the magnesium lutetium oxide MgLu2O4 (Fd-3m) was studied in AM05, where its harmonic mean of the directional hole effective masses equals 1.113 m₀.
Within HSE06 hybrid DFT, the potassium lithium oxide KLiO (F-43m) (remark: doubtful) is found to have a harmonic mean of the directional hole effective masses of 4.087 m₀.
Within rVV10, CsIrS2 (R3m) is found to have a harmonic mean of the directional hole effective masses of 0.959 m₀.
Within DFT-LDA, Na2ZnO2 (I4/mmm) (remark: doubtful) is found to have a harmonic mean of the directional hole effective masses of 1.798 m₀.